Computed values

Q: What does r2SCAN give for Hg₂Mg₂SSe₃ in P3m1, no. 156 ((10-10) plane strained biaxially by -3%)?
A: The volume is 26.3 Å^3/atom.

Q: What does r2SCAN+rVV10 give for PtSr₂Br in P2₁/m, no. 11?
A: The bare intraband plasma frequency ħω_p is 2.41 eV, the lowest of the three principal unscreened plasma energies is 1.23 eV, the position of the lowest plasmon resonance is 1.30 eV, the transparency window width above the plasmon energy is 0.00 eV, the solar energy absorption of an opaque layer is 64 % and the visible transmittance T_vis at a film thickness of 10 nm is 54 %.

Q: What does r2SCAN give for PtMoZr₂ in P4/mmm, no. 123 (remark: metallic, and in good metals electrons carry most of the heat)?
A: The B/G ratio is 3.31, the longitudinal sound velocity is 4.73 km s⁻¹, the speed of sound (transverse waves) is 2.20 km s⁻¹, the Debye velocity is 2.47 km s⁻¹, the Debye temperature (Θ_D) is 279 K and the theoretical minimum κ_L is 0.73 W/m-K.

Q: What does r2SCAN give for a (10-11)-oriented surface of PtMg₃ in P6₃/mmc, no. 194 (Mg termination above 2 Mg)?
A: The Δz of surface Mg (positive away from the slab center) is -0.34 Å.

Q: What does HSE06 give for InI in Cmcm, no. 63?
A: The calculated direct band gap is 1.86 eV.

Q: What does r2SCAN+rVV10 give for La2ScZrSb4 in P2/m?
A: The average Bader volume of La is 23.8 Å^3, the average Bader volume of Sc is 12.6 Å^3, the average Bader volume of Zr is 16.8 Å^3 and the average Bader volume of Sb is 39.4 Å^3.

Task: estimate the r2SCAN result for ZnRh₅Nb₄ in P4/mmm, no. 123.
Answer: 450 nm reflectance 59 %, 550 nm reflectance 63 %, 633 nm reflectance 62 % and 650 nm reflectance 62 %

Task: estimate the r2SCAN+U result for CuCaF₄ in I4₁/a, no. 88.
Answer: E_above_hull 72 meV/atom and ρ_calc 3.89 g/cm3

Q: What does r2SCAN give for BiAsO4 in Pmn21?
A: The CBM effective mass is 0.89 m_0.

Q: What does PBEsol give for B2 FeSi?
A: The density of electronic states g(E) within roughly 0.2 eV on either side of the Fermi level is 0.352 states/eV per atom and the avg. Fermi velocity v_F is 1.799 10⁵ m/s.

Q: What does r2SCAN give for NpPO₄F in P2₁/c, no. 14?
A: The Np phonon band center is 131 cm-1, the P phonon band center is 644 cm-1, the O phonon band center is 489 cm-1 and the F phonon band center is 245 cm-1.

Q: What does r2SCAN+rVV10 give for YNH₁₅B₃ in Cmc2₁, no. 36?
A: The closest N–H contact distance is 1.02 Å, the closest H–B contact distance is 1.20 Å and the closest H–Y contact distance is 2.30 Å.

Q: What does PBEsol give for InHfMg₂ in P4/mmm, no. 123?
A: The density of electronic states g(E) within roughly 0.4 eV on either side of the Fermi level is 0.448 states/eV per atom.

Task: estimate the r2SCAN+rVV10 result for C₁₁H₁₁NOS₂ in P-1, no. 2.
Answer: hole effective mass at 3° from [1−10] 4.7 m_0, hole effective mass at 14° from [110] 7.5 m_0 and hole effective mass m_h* at 3° from the (001) normal 40 m_0

Q: What does r2SCAN give for CoSrO₆Br in P312, no. 149 (uniaxial strain ∥ [0001]: +1%)?
A: The volume is 12.5 Å^3/atom.

Q: What does r2SCAN+rVV10 give for orthorhombic barium cerate (010) covered by fcc gold(100)?
A: The shortest nearest-neighbor distance across the interface is 2.22 Å and the interface dipole barrier is 2.08 eV.